crystal; space group; theory; remark; result
Cs2NaCoO4; P21/m; r2SCAN+U; -; total magnetic moment 0.00 μB per formula unit
KAs4O6I; P6/mmm; vdW-DF3-opt2; -; net moment 0.00 μB/formula unit
V4SeS3; Cmcm, orthorhombic; DFT (r2SCAN); -; magnetic moment 0.00 μB/formula unit
Sc8MgSiS10; P-1, triclinic; DFT (r2SCAN); -; magnetic moment 0.00 μB/formula unit
Ni3Cu intermetallic; P4/mmm, tetragonal; r2SCAN+SOC; other calculations of this phase find no net moment; total spin moment per formula unit 1.85 μB
lutetium chromium fluoride LuCrF6; Fm-3m, cubic; r2SCAN+U; -; net moment per formula unit 0.00 μB
Zr6Ru6OsAl; R-3; DFT (r2SCAN); -; total spin moment 0.00 μB per formula unit
molybdenum platinum telluride MoPt2Te6; C2/m, monoclinic; hybrid DFT (HSE06); another spin order may be lower; magnetic moment 2.52 μB/formula unit
hafnium indium nitride Hf3InN; Pm-3m, cubic; DFT (r2SCAN); -; magnetic moment per formula unit 0.00 μB
Co2O5P; Imma, orthorhombic; r2SCAN+U; -; net magnetic moment per formula unit 5.00 μB
hafnium zirconium titanium sulfide HfZr2TiS8; Pmm2, orthorhombic; AM05; -; total spin moment per formula unit 0.12 μB
RePO5; C2/c, monoclinic; DFT (r2SCAN); -; net moment 0.00 μB per formula unit
Ti2Al5Ag intermetallic; Amm2, orthorhombic; hybrid DFT (HSE06); another spin order may be lower; magnetic moment 1.26 μB/formula unit
MnPtCu2 intermetallic; P4/mmm, tetragonal; hybrid DFT (HSE06); -; net moment 4.76 μB/formula unit
K2SiP2; Ibam, orthorhombic; hybrid DFT (HSE06); -; total magnetic moment per formula unit 0.00 μB
lithium manganese nitride LiMn2N3; P3_112, trigonal; DFT (r2SCAN); -; net moment 0.00 μB/formula unit
AlSi4As; Pmn2_1, orthorhombic; DFT (r2SCAN); -; total spin moment per formula unit 0.00 μB
WRuCN; Pmm2, orthorhombic; DFT-PBE; -; magnetic moment per formula unit 0.37 μB
MoCuAl2 intermetallic; P4/mmm, tetragonal; MS2; other calculations of this phase find no net moment; total magnetic moment per formula unit 0.56 μB
LiSn3 intermetallic; I4/mmm, tetragonal; DFT (r2SCAN); -; total spin moment per formula unit 0.00 μB
strontium lanthanum titanium oxide Sr2LaTi2O7; I4mm, tetragonal; DFT (r2SCAN); the magnetic order is undecided; net magnetic moment 0.00 μB/formula unit
bilayer calcium ruthenate; I4/mmm, tetragonal; DFT (r2SCAN); -; net magnetic moment per formula unit 4.05 μB
CoRu4Al5 intermetallic; P4/mmm, tetragonal; DFT (r2SCAN); -; total spin moment 0.00 μB per formula unit
BaSrCrTaO6; F-43m; mBJ; not the ground state; net moment 3.0 μB per formula unit